Calculated properties

PET-OMat-S (machine-learned potential) gives MoCr4Mg (space group F-43m) a longitudinal speed of sound in a polycrystal of 6.707 km/s, a transverse speed of sound in a polycrystal of 3.607 km/s and an elastic Debye temperature of 505.3 K.
MACE-MPA-0 (machine-learned potential) gives TiNbAl4 (space group F-43m) a longitudinal speed of sound in a polycrystal of 8.161 km/s, a transverse speed of sound in a polycrystal of 4.631 km/s and an elastic Debye temperature of 607.0 K.
DFT (PBEsol) gives MgAl2Se4 (space group Ima2) (C2 order) a longitudinal speed of sound in a polycrystal of 4.253 km/s, a transverse speed of sound in a polycrystal of 2.303 km/s and an elastic Debye temperature of 263.0 K.
DFT (PBEsol) gives As4 La1 Pd4 Sr1 (space group Cmmm) a longitudinal speed of sound in a polycrystal of 4.412 km/s, a transverse speed of sound in a polycrystal of 2.209 km/s and an elastic Debye temperature of 275.1 K.
DFT (PBEsol) predicts that ordered W$_{0.5}$Mo$_{0.5}$Si$_{0.5}$Ge$_{1.5}$ (space group Cm) has a longitudinal speed of sound in a polycrystal of 6.349 km/s, a transverse speed of sound in a polycrystal of 3.962 km/s and an elastic Debye temperature of 533.3 K.
PET-OMat-S (machine-learned potential) gives RuAgP (space group F-43m) a longitudinal speed of sound in a polycrystal of 4.892 km/s, a transverse speed of sound in a polycrystal of 2.113 km/s and an elastic Debye temperature of 283.8 K.
PET-OMAD-S (machine-learned potential) predicts that Hf2 Rh1 Ru1 (space group Fm$\bar{3}$m) has a longitudinal speed of sound in a polycrystal of 4.277 km/s, a transverse speed of sound in a polycrystal of 1.892 km/s and an elastic Debye temperature of 248.6 K.
DFT (PBEsol) gives Ga4AlP3As2 (space group Imm2) a longitudinal speed of sound in a polycrystal of 5.749 km/s, a transverse speed of sound in a polycrystal of 3.322 km/s and an elastic Debye temperature of 397.0 K.
MACE-MPA-0 (machine-learned potential) gives Co1 Mn2 V1 (space group Fm$\bar{3}$m) a longitudinal speed of sound in a polycrystal of 4.848 km/s, a transverse speed of sound in a polycrystal of 2.876 km/s and an elastic Debye temperature of 415.9 K.
HISS predicts that AgMn2TlTe4 (space group I-42m) has a longitudinal speed of sound in a polycrystal of 3.189 km/s, a transverse speed of sound in a polycrystal of 1.547 km/s and an elastic Debye temperature of 160.4 K.
MACE-MPA-0 (machine-learned potential) gives Al1 Fe1 Mn1 V1 (space group F$\bar{4}$3m) a longitudinal speed of sound in a polycrystal of 6.939 km/s, a transverse speed of sound in a polycrystal of 3.826 km/s and an elastic Debye temperature of 555.9 K.